First-principles data

According to r2SCAN+D3(BJ), AlGa3As4 (space group P3m1) has a cell volume of 180.8 Å³, a number of formula units Z of 1 and a volume per atom of 22.59 Å³. According to DFT-r2SCAN, monoclinic FeNbO4 (space group P2/c) has a cell volume of 130.8 Å³ and a number of atoms in the cell of 12. At the HSE06+D3(BJ) level, W2N3 (space group P63/mmc) shows a cell volume of 106.5 Å³ and a number of formula units Z of 2. According to PBE0, Cu3PS4 (space group Pmn21) has a cell volume (Z = 2) of 281.1 Å³. According to PET-OMat-S (machine-learned potential), Al3Ni2Ta (space group P4/mmm) has a cell volume of 81.39 Å³, a number of formula units Z of 1 and a volume per atom of 13.57 Å³. According to DFT-HSE06, GaIn3As4 (space group P-4m2) has a cell volume of 216.3 Å³ and a number of atoms in the cell of 8. At the DFT-PBEsol level, ZrSiO4 (space group P63mc) shows a cell volume (12 atoms) of 280.9 Å³. According to r2SCAN+rVV10, MgSc4Sb5 (space group Immm) has a cell volume of 507.8 Å³, a number of atoms in the cell of 20 and a volume per atom of 25.39 Å³. At the DFT-PBEsol level, CsGeBr3 (space group P4/mmm) shows a cell volume (Z = 1) of 164.8 Å³ and a volume per atom of 32.97 Å³. According to DFT-r2SCAN, La2C3 (space group I-43d) has a cell volume (40 atoms) of 689.6 Å³. According to DFT-HSE06, InY3O6 (space group Ia-3) has a cell volume (80 atoms) of 1154 Å³ and a volume per atom of 14.42 Å³. At the optB88-vdW level, MgNb2Si2 (space group P4/mbm) shows a cell volume (Z = 2) of 164.2 Å³. According to DFT-r2SCAN, PtGeO4 (space group Cmmm) has a cell volume of 121.4 Å³, a number of formula units Z of 2 and a volume per atom of 10.12 Å³. According to MACE-MPA-0 (machine-learned potential), Nb2Ti4CN5 (space group P-3m1) has a cell volume (Z = 1) of 120.4 Å³. At the DFT-PBE level, 2H-SiC shows a cell volume of 42.00 Å³ and a number of formula units Z of 2. At the DFT-PBEsol level, FeMoTi6 (space group Fmmm) shows a cell volume of 487.1 Å³ and a number of atoms in the cell of 32. At the r2SCAN+rVV10 level, Sr2Sb2O7 (space group Imma) shows a cell volume (44 atoms) of 594.9 Å³. According to rev-vdW-DF2, VHf2S4Se2 (space group P3m1) has a cell volume (9 atoms) of 197.3 Å³. According to DFT-r2SCAN, In2AgLa3Se8 (space group Pmc21) has a cell volume of 739.5 Å³, a number of atoms in the cell of 28 and a volume per atom of 26.41 Å³. At the DFT-HSE06 level, PtPd3Mn4 (space group P4/mmm) (remark: not the ground state) shows a cell volume (Z = 1) of 123.9 Å³. According to DFT-r2SCAN, ZnPtSb (space group F-43m) has a cell volume of 237.5 Å³ and a number of atoms in the cell of 12. According to SCAN, Sb2O2Se (space group I4/mmm) has a cell volume (Z = 2) of 168.0 Å³ and a volume per atom of 16.80 Å³. According to DFT-PBEsol, ZrCdAg2Te4 (space group I-42m) has a cell volume of 522.1 Å³, a number of atoms in the cell of 16 and a volume per atom of 32.63 Å³. According to DFT-PBEsol, Ge7C (space group P3m1) has a cell volume of 159.8 Å³ and a number of formula units Z of 1. At the DFT-r2SCAN level, V5Si3B (space group P63/mcm) shows a cell volume (18 atoms) of 214.0 Å³. At the DFT-HSE06 level, InNa4Br5 (space group I4/m) shows a cell volume (20 atoms) of 588.1 Å³. At the DFT-PBEsol level, W2NiCoP4 (space group P-3m1) shows a cell volume of 104.1 Å³, a number of formula units Z of 1 and a volume per atom of 13.01 Å³. According to DFT-r2SCAN, ZnMn (space group Fd-3m) has a cell volume of 222.6 Å³ and a number of atoms in the cell of 16. At the DFT-r2SCAN level, ZnCaO2 (space group R-3m) shows a cell volume (hexagonal axes, 12 atoms) of 190.8 Å³ and a volume per atom of 15.90 Å³. At the DFT-PBEsol level, Zn2Cd3S5 (space group I-4m2) shows a cell volume of 448.7 Å³, a number of atoms in the cell of 20 and a volume per atom of 22.44 Å³. At the SevenNet-0 (machine-learned potential) level, hcp Fe shows a cell volume of 20.51 Å³ and a number of atoms in the cell of 2. At the PET-OMAD-S (machine-learned potential) level, In4SeS3 (space group Pm) (remark: doubtful: it relaxed to a cell whose proportions differ from the given one's by over 8%) shows a cell volume of 190.2 Å³ and a number of atoms in the cell of 8.